Computed values

Formula	Symmetry	System	Functional	Remark	Result
YF3	Cmcm	holes	r2SCAN+SOC	-	S (900 K, doping 1e+18 cm⁻³) 919 μV K⁻¹; S (900 K, doping 1e+19 cm⁻³) 721 μV K⁻¹; S (900 K, doping 1e+20 cm⁻³) 522 μV K⁻¹; S (900 K, doping 1e+21 cm⁻³) 325 μV K⁻¹
La2GeWO8	I-4	conduction electrons	HSE06+SOC	-	S (900 K, doping 1e+18 cm⁻³) -761 μV K⁻¹; S (900 K, doping 1e+19 cm⁻³) -563 μV K⁻¹; S (900 K, doping 1e+20 cm⁻³) -364 μV K⁻¹; S (900 K, doping 1e+21 cm⁻³) -169 μV K⁻¹
orthorhombic diruthenium trisilicide	-	p-type conduction	r2SCAN+SOC	The undoped crystal's own electrons and holes change the coefficient by 10 μV/K or more up to 10¹⁸ per cm³ at 900 K, and the second set's often at heavier doping and lower temperature too. Those values hang on the gap, and on giving electrons and holes the same relaxation time. HSE06 gives these bands a gap of 1.08 eV	S (900 K, doping 1e+18 cm⁻³) 278 μV K⁻¹; S (900 K, doping 1e+19 cm⁻³) 305 μV K⁻¹; S (900 K, doping 1e+20 cm⁻³) 144 μV K⁻¹; S (900 K, doping 1e+21 cm⁻³) 60 μV K⁻¹
ThRh2B2C	I4/mmm	conduction electrons	r2SCAN+SOC	The undoped crystal's own electrons and holes change the coefficient by 10 μV/K or more up to 10²¹ per cm³ at 300 K, up to 10²¹ at 600 K and up to 10²¹ at 900 K, and the second set's often at heavier doping and lower temperature too. Those values, of which some even have their sign reversed, hang on the overlap, and on giving electrons and holes the same relaxation time. r2SCAN can close a real gap	S (900 K, doping 1e+18 cm⁻³) -3 μV K⁻¹; S (900 K, doping 1e+19 cm⁻³) -3 μV K⁻¹; S (900 K, doping 1e+20 cm⁻³) -3 μV K⁻¹; S (900 K, doping 1e+21 cm⁻³) -3 μV K⁻¹
lanthanum orthophosphate (LaPO4)	P21/c	conduction electrons	r2SCAN+SOC	The electrons are so heavy that they may hop rather than move in bands, which the calculation assumes	S (900 K, doping 1e+18 cm⁻³) -928 μV K⁻¹; S (900 K, doping 1e+19 cm⁻³) -730 μV K⁻¹; S (900 K, doping 1e+20 cm⁻³) -531 μV K⁻¹; S (900 K, doping 1e+21 cm⁻³) -332 μV K⁻¹
InAlS3	Cmc21	conduction electrons	HSE06+SOC	-	S (900 K, doping 1e+18 cm⁻³) -577 μV K⁻¹; S (900 K, doping 1e+19 cm⁻³) -383 μV K⁻¹; S (900 K, doping 1e+20 cm⁻³) -222 μV K⁻¹; S (900 K, doping 1e+21 cm⁻³) -132 μV K⁻¹
LiGaSi	F-43m	electrons	r2SCAN+SOC	The undoped crystal's own electrons and holes change the coefficient by 10 μV/K or more up to 10¹⁹ per cm³ at 600 K and up to 10²⁰ at 900 K, and the second set's often at heavier doping and lower temperature too. Those values, of which some even have their sign reversed, hang on the gap, and on giving electrons and holes the same relaxation time. r2SCAN usually makes a gap too narrow. HSE06 gives these bands a gap of 0.54 eV	S (900 K, doping 1e+18 cm⁻³) 71 μV K⁻¹; S (900 K, doping 1e+19 cm⁻³) -14 μV K⁻¹; S (900 K, doping 1e+20 cm⁻³) -229 μV K⁻¹; S (900 K, doping 1e+21 cm⁻³) -125 μV K⁻¹
ZnBe3Te4	P-43m	p-type conduction	HSE06+SOC	-	S (900 K, doping 1e+18 cm⁻³) 600 μV K⁻¹; S (900 K, doping 1e+19 cm⁻³) 403 μV K⁻¹; S (900 K, doping 1e+20 cm⁻³) 215 μV K⁻¹; S (900 K, doping 1e+21 cm⁻³) 81 μV K⁻¹
CsAgCl3	I4/mmm	conduction electrons	r2SCAN+SOC	The undoped crystal's own electrons and holes change the coefficient by 10 μV/K or more up to 10²¹ per cm³ at 300 K, up to 10²¹ at 600 K and up to 10²¹ at 900 K, and the second set's often at heavier doping and lower temperature too. Those values hang on the overlap, and on giving electrons and holes the same relaxation time. r2SCAN can close a real gap. HSE06 gives these bands no gap	S (900 K, doping 1e+18 cm⁻³) -14 μV K⁻¹; S (900 K, doping 1e+19 cm⁻³) -14 μV K⁻¹; S (900 K, doping 1e+20 cm⁻³) -15 μV K⁻¹; S (900 K, doping 1e+21 cm⁻³) -14 μV K⁻¹
PtF4	Fdd2	electrons	HSE06+SOC	The electrons are so heavy that they may hop rather than move in bands, which the calculation assumes	S (900 K, doping 1e+18 cm⁻³) -850 μV K⁻¹; S (900 K, doping 1e+19 cm⁻³) -652 μV K⁻¹; S (900 K, doping 1e+20 cm⁻³) -454 μV K⁻¹; S (900 K, doping 1e+21 cm⁻³) -253 μV K⁻¹
silver tetrathiophosphate (Ag3PS4)	P-43n	conduction electrons	HSE06+SOC	-	S (900 K, doping 1e+18 cm⁻³) -456 μV K⁻¹; S (900 K, doping 1e+19 cm⁻³) -263 μV K⁻¹; S (900 K, doping 1e+20 cm⁻³) -107 μV K⁻¹
TiGeTe6	C2/m	p-type conduction	HSE06+SOC	-	S (900 K, doping 1e+18 cm⁻³) 27 μV K⁻¹; S (900 K, doping 1e+19 cm⁻³) 204 μV K⁻¹; S (900 K, doping 1e+20 cm⁻³) 220 μV K⁻¹; S (900 K, doping 1e+21 cm⁻³) 44 μV K⁻¹
samarium mononitride (SmN)	Fm-3m	p-type conduction	r2SCAN+SOC	The undoped crystal's own electrons and holes change the coefficient by 10 μV/K or more up to 10¹⁹ per cm³ at 300 K, up to 10²⁰ at 600 K and up to 10²⁰ at 900 K, and the second set's often at heavier doping and lower temperature too. Those values, of which some even have their sign reversed, hang on the gap, and on giving electrons and holes the same relaxation time. r2SCAN usually makes a gap too narrow. In the DFT code and without spin-orbit coupling, HSE06 gives these bands a gap of 0.65 eV	S (900 K, doping 1e+18 cm⁻³) -56 μV K⁻¹; S (900 K, doping 1e+19 cm⁻³) -28 μV K⁻¹; S (900 K, doping 1e+20 cm⁻³) 200 μV K⁻¹; S (900 K, doping 1e+21 cm⁻³) 177 μV K⁻¹
Cu2BeSnS4	I-42m	conduction electrons	HSE06+SOC	-	S (900 K, doping 1e+18 cm⁻³) -567 μV K⁻¹; S (900 K, doping 1e+19 cm⁻³) -377 μV K⁻¹; S (900 K, doping 1e+20 cm⁻³) -214 μV K⁻¹; S (900 K, doping 1e+21 cm⁻³) -86 μV K⁻¹
MgO	Fm-3m	holes	HSE06+SOC	-	S (900 K, doping 1e+18 cm⁻³) 846 μV K⁻¹; S (900 K, doping 1e+19 cm⁻³) 648 μV K⁻¹; S (900 K, doping 1e+20 cm⁻³) 450 μV K⁻¹; S (900 K, doping 1e+21 cm⁻³) 257 μV K⁻¹
wurtzite-derived Zn3MoN4	-	conduction electrons	HSE06+SOC	-	S (900 K, doping 1e+18 cm⁻³) -809 μV K⁻¹; S (900 K, doping 1e+19 cm⁻³) -611 μV K⁻¹; S (900 K, doping 1e+20 cm⁻³) -412 μV K⁻¹; S (900 K, doping 1e+21 cm⁻³) -216 μV K⁻¹